Simulation summary

formula  space group  theory  a-axis thermal pressure coefficient at 300 K [MPa/K]  compressive thermal stress along b per unit temperature rise in a fixed cell at 300 K [MPa/K]  c-axis thermal pressure coefficient at 300 K [MPa/K]
WC-type molybdenum mononitride  #187  r2SCAN meta-GGA  7.5  7.5  10.9
rhombohedral Y6MoO12  #148  r2SCAN meta-GGA  4.1  4.1  3.7
CdI2-type titanium(IV) telluride  -  r2SCAN+rVV10  1.8  1.8  1.2
SnGe3  P-4m2  r2SCAN meta-GGA  1.2  1.2  1.2